Calculated properties

HSE06 run on MgCu2SnSSe3 in Cm finished: unit cell volume = 374.5 Å³, number of formula units Z = 2, volume per atom = 23.40 Å³
GGA-PBE run on Lu3Pt5Si in P-62m finished: volume of the unit cell (9 atoms) = 166.2 Å³, volume per atom = 18.47 Å³